Calculated properties

compound; symmetry; theory; remark; result; expt.
BaYb(CN2)Cl2; Cm; r2SCAN; -; "distance to the convex hull 84 meV/atom; cohesive energy (E_coh) 5.14 eV/atom; mass density 4.68 g/cm³; ΔEf with SOC -1.718 eV/atom"; -
Sr4CaSe5; I4/mmm; r²SCAN+rVV10; -; "distance to the convex hull 13 meV/atom; cohesive energy (E_coh) 4.71 eV/atom; mass density 4.42 g/cm³"; -
VTaSr2O6; P21/c; r²SCAN+U; -; "distance to the convex hull 0.0 meV/atom; mass density 6.70 g/cm³; ΔEf with SOC -3.247 eV/atom"; -
CaO2; Pna21; r2SCAN; -; "distance to the convex hull 0.0 meV/atom; cohesive energy (E_coh) 4.75 eV/atom; mass density 3.22 g/cm³"; CaO2 (I4/mmm): density = 3.23 g/cm³
ThNaRbCl6; P-31c; r²SCAN+rVV10; -; "distance to the convex hull 51 meV/atom; cohesive energy (E_coh) 4.21 eV/atom; mass density 3.06 g/cm³; ΔEf with SOC -2.413 eV/atom"; -
ULi2Cl6; P-31c; r²SCAN+rVV10; -; "distance to the convex hull 27 meV/atom; cohesive energy (E_coh) 4.05 eV/atom; mass density 3.58 g/cm³; ΔEf with SOC -2.137 eV/atom"; -
ReAcO4F2; P1; r2SCAN; -; "distance to the convex hull 68 meV/atom; cohesive energy (E_coh) 5.93 eV/atom; mass density 6.11 g/cm³; ΔEf with SOC -2.899 eV/atom"; -
NaPTeO5; P-1; r2SCAN; -; "distance to the convex hull 0.0 meV/atom; cohesive energy (E_coh) 4.55 eV/atom; mass density 4.09 g/cm³; ΔEf with SOC -1.928 eV/atom"; -
TlLiSeO4; P63; r2SCAN; -; "distance to the convex hull 3 meV/atom; cohesive energy (E_coh) 3.74 eV/atom; mass density 5.12 g/cm³; ΔEf with SOC -1.207 eV/atom"; -
Dy3NS3; Pnma; r2SCAN; 4f levels left out; "distance to the convex hull 6 meV/atom; mass density 6.79 g/cm³"; -
Y2CaTe4; P2/m; r²SCAN+rVV10; -; "distance to the convex hull 13 meV/atom; cohesive energy (E_coh) 4.73 eV/atom; mass density 5.06 g/cm³; ΔEf with SOC -1.732 eV/atom"; -
TaCa2K3O6; C2/m; r2SCAN; -; "distance to the convex hull 0.0 meV/atom; cohesive energy (E_coh) 5.36 eV/atom; mass density 4.40 g/cm³; ΔEf with SOC -2.715 eV/atom"; -
K2Mn2O3; P21/c; r²SCAN+U; -; "distance to the convex hull 0.0 meV/atom; mass density 3.51 g/cm³"; -
FePdPt2O6; Cmmm; r²SCAN+U; -; "distance to the convex hull 8 meV/atom; mass density 9.60 g/cm³; ΔEf with SOC -0.951 eV/atom"; -
Tb2SmRb3S6; C2/m; r²SCAN+rVV10; 4f levels left out; "distance to the convex hull 1 meV/atom; mass density 4.62 g/cm³"; -
CuPb2Cl6; P21/c; r²SCAN+rVV10; -; "distance to the convex hull 13 meV/atom; cohesive energy (E_coh) 3.25 eV/atom; mass density 5.20 g/cm³; ΔEf with SOC -1.159 eV/atom"; -
VK2Br4; Cmmm; r²SCAN+U+rVV10; -; "distance to the convex hull 57 meV/atom; mass density 2.98 g/cm³"; -
C12H14N4O4; P-1; r²SCAN+rVV10; -; "distance to the convex hull 398 meV/atom; cohesive energy (E_coh) 4.68 eV/atom; mass density 1.57 g/cm³"; -
NbTi3La3Ba2O15; P3c1; r2SCAN; -; "distance to the convex hull 7 meV/atom; cohesive energy (E_coh) 6.79 eV/atom; mass density 6.10 g/cm³"; -
C7H13IO5; C2; r²SCAN+rVV10; -; "distance to the convex hull 223 meV/atom; cohesive energy (E_coh) 4.29 eV/atom; mass density 2.06 g/cm³; ΔEf with SOC -0.438 eV/atom"; -
AlKAs2O7; P-1; r2SCAN; -; "distance to the convex hull 0.0 meV/atom; cohesive energy (E_coh) 4.71 eV/atom; mass density 3.69 g/cm³"; density = 3.712 g/cm³ (triclinic, calculated from lattice parameters, X-ray diffraction)
PbCs4O3; P21; r²SCAN+rVV10; -; "distance to the convex hull 26 meV/atom; cohesive energy (E_coh) 3.20 eV/atom; mass density 5.73 g/cm³; ΔEf with SOC -1.341 eV/atom"; -
AgInGa4Te8; C2; r²SCAN+rVV10; -; "distance to the convex hull 0.0 meV/atom; cohesive energy (E_coh) 3.09 eV/atom; mass density 5.71 g/cm³; ΔEf with SOC -0.366 eV/atom"; -
FeGeOS; P212121; r2SCAN; -; "distance to the convex hull 167 meV/atom; cohesive energy (E_coh) 4.37 eV/atom; mass density 4.10 g/cm³"; -
MnSr6N5; P63/mcm; r2SCAN; -; "distance to the convex hull 11 meV/atom; cohesive energy (E_coh) 3.97 eV/atom; mass density 4.37 g/cm³"; -
C7H8N2S; P21/c; r²SCAN+rVV10; -; "distance to the convex hull 216 meV/atom; cohesive energy (E_coh) 4.75 eV/atom; mass density 1.49 g/cm³"; -
Cs2NaAlP2; Ibam; r²SCAN+rVV10; -; "distance to the convex hull 0.0 meV/atom; cohesive energy (E_coh) 2.98 eV/atom; mass density 3.68 g/cm³"; -
PuMnAc2S6; R-3; r2SCAN; -; "distance to the convex hull 88 meV/atom; cohesive energy (E_coh) 5.12 eV/atom; mass density 6.25 g/cm³; ΔEf with SOC -1.998 eV/atom"; -
C9H8N4O2S; P-1; r²SCAN+rVV10; -; "distance to the convex hull 354 meV/atom; cohesive energy (E_coh) 4.87 eV/atom; mass density 1.67 g/cm³"; -
PbN2S2; P212121; r²SCAN+rVV10; -; "distance to the convex hull 502 meV/atom; cohesive energy (E_coh) 3.55 eV/atom; mass density 5.07 g/cm³; ΔEf with SOC 0.262 eV/atom"; PbN2S2 (phase not stated): density = 4.2 g/cm³
EuCa3I8; R-3m; r²SCAN+rVV10; -; "distance to the convex hull 7 meV/atom; cohesive energy (E_coh) 3.57 eV/atom; mass density 4.31 g/cm³; ΔEf with SOC -1.824 eV/atom"; -
ordered In0.5Ga0.5Te0.5Se0.5; P3m1; r²SCAN+rVV10; -; "distance to the convex hull 97 meV/atom; cohesive energy (E_coh) 3.18 eV/atom; mass density 5.43 g/cm³; ΔEf with SOC -0.459 eV/atom"; -